First-principles data

Within r²SCAN, monoclinic SnAlTi4 (C2/m) is found to have a states at the Fermi level of 0.56 per eV per atom.

A sheet of SbBO3 (P-1) (4 layers) was studied in MVS, where its surface electron affinity equals 2.57 eV.

Within r²SCAN, rhombohedral V4Na3B10F2 (R-3m) is found to have a mean surface energy of the equilibrium shape of 1.62 J/m², a share of the equilibrium shape on its main form of face of 53 %, a flatness of the equilibrium shape of 1.67, an elongation of the equilibrium shape of 1, a sphericity of the equilibrium shape of 0.87 and a formation energy of a 5 nm particle of -0.972 eV per atom.

Within r²SCAN, trigonal Ag3Pd2Ca4 (P-3m1) is found to have an interband ε2 (3 eV) of 4.8 and an interband ε2 (5 eV) of 4.1.

Within r2SCAN+rVV10, triclinic CdScCeH7 (P-1) (remark: the magnetic order is undecided) is found to have a largest atomic moment of 0.89 μB, a magnetisation of 0.11 T, a size of the spin polarisation at Fermi level of 51 % and a lead of parallel spins over the best other order of 0.0 meV per magnetic atom.

Within HSE06, triclinic RuHF6 (P-1) is found to have a theoretical band gap of 3.17 eV.

Within r2SCAN with HSE06 band edges, O vacancy in CaB4O7 (Pmn21) (site 2a at 0 0.78 0.6, in the growth that favours it most) is found to have a formation energy with Fermi level at valence band top (charge -4) of 32.24 eV.

Within r2SCAN with spin–orbit coupling, NbIrSi (Pnma) (remark: The undoped crystal's own electrons and holes change the coefficient by 10 μV/K or more up to 10²¹ per cm³ at 300 K, up to 10²¹ at 600 K and up to 10²¹ at 900 K, and the second set's often at heavier doping and lower temperature too. Those values, of which some even have their sign reversed, hang on the overlap, and on giving electrons and holes the same relaxation time. HSE06 gives these bands no gap) is found to have a undoped conductivity over relaxation time (300 K) of 59 ×10¹⁸ per Ω m s, a undoped conductivity over relaxation time (600 K) of 59 ×10¹⁸ per Ω m s and a undoped conductivity over relaxation time (900 K) of 61 ×10¹⁸ per Ω m s.